First-principles data

Pt4S3Se4Te [Cm, monoclinic] by r²SCAN+D3(BJ) => unit-cell volume 498.5 Å³, number of formula units Z 2
C5H10PN [P1, triclinic] by r²SCAN+D4 => unit-cell volume (17 atoms) 178.2 Å³
BeIF [P21/c, monoclinic] by HSE06+D3 => unit-cell volume 286.3 Å³, number of atoms in the cell 12
TiNb3C2P2 [P3m1, trigonal] by DFT-r2SCAN => unit-cell volume (8 atoms) 107.0 Å³, volume per atom 13.37 Å³